First-principles data

| Formula | Symmetry | Functional | Result |
|---|---|---|---|
| RuZn6 | Pm-3 | DFT (r2SCAN) | atomic volume 15.5 Å³ per atom |
| Zr2MoPd | P4/mmm | DFT (r2SCAN) | atomic volume 18.5 Å³ per atom |
| CsCu7 | P-3m1 | r2SCAN+rVV10 | crystal density 5.41 g/cm3; energy relative to competing phases 74 meV atom⁻¹; cohesion energy 3.64 eV/atom; N(E_F) 0.37 per eV per atom |
| La7Rh4Pd | Cm | DFT (r2SCAN) | mean Bader charge on lanthanum atoms 1.23 e; mean Bader charge on rhodium atoms -1.76 e; mean Bader charge on palladium atoms -1.54 e |